Calculations on Cs5AuPoO2 (P4/mmm, tetragonal) with r2SCAN+rVV10 yield a mean Bader effective charge QB of Cs of 0.76 e, a mean Bader effective charge QB of Au of 0.06 e, a mean Bader effective charge QB of Po of -1.39 e and a mean Bader effective charge QB of O of -1.23 e. Calculations on C8H7IO4 (Fdd2, orthorhombic) with r2SCAN+rVV10 yield a mean Bader effective charge QB of C of 0.48 e, a mean Bader effective charge QB of H of 0.10 e, a mean Bader effective charge QB of O of -1.17 e and a mean Bader effective charge QB of I of 0.19 e. Calculations on Zn2InGa (Cmcm, orthorhombic) with r²SCAN yield a mean Bader effective charge QB of Zn of -0.03 e, a mean Bader effective charge QB of In of 0.28 e and a mean Bader effective charge QB of Ga of -0.21 e. With r²SCAN, we obtain for Sr2Ac3PaN6 (C2/m, monoclinic) a mean Bader effective charge QB of Sr of 1.45 e, a mean Bader effective charge QB of Ac of 1.90 e, a mean Bader effective charge QB of Pa of 2.48 e and a mean Bader effective charge QB of N of -1.85 e. With r²SCAN, we obtain for Ta7Fe3B8 (P6/mmm, hexagonal) a mean Bader effective charge QB of Ta of 1.38 e, a mean Bader effective charge QB of Fe of -0.10 e and a mean Bader effective charge QB of B of -1.17 e. Calculations on Ta4CTe8 (Pbam, orthorhombic) with r2SCAN+rVV10 yield a mean Bader effective charge QB of Ta of 1.38 e, a mean Bader effective charge QB of C of -2.06 e and a mean Bader effective charge QB of Te of -0.43 e. With r²SCAN, we obtain for GaHf6N3 (P2_1/m, monoclinic) a mean Bader effective charge QB of Ga of -1.57 e, a mean Bader effective charge QB of Hf of 1.24 e and a mean Bader effective charge QB of N of -1.96 e. Calculations on Na3Ba2USe6 (C2/m, monoclinic) with r2SCAN+rVV10 yield a mean Bader effective charge QB of Na of 0.86 e, a mean Bader effective charge QB of Ba of 1.42 e, a mean Bader effective charge QB of U of 2.04 e and a mean Bader effective charge QB of Se of -1.24 e.